Crystal, Space group, Functional, Result
monoclinic C4H3BrN2, "P2_1/c, #14", r²SCAN+D4, cell volume (40 atoms) 491.6 Å³; volume per atom 12.29 Å³
orthorhombic Ir3Ru2NiBa3As6, "F222, #22", DFT-r2SCAN, unit-cell volume (Z = 4) 1280 Å³